Calculated properties

trigonal KLiReBr6 (P-31c, No. 163) was studied in r²SCAN+rVV10, where its distance to the next valence band of its spin equals 0.00 eV.
Within r²SCAN+rVV10, trigonal CsRbTcI6 (P312, No. 149) is found to have a distance to the next valence band of its spin of 0.00 eV.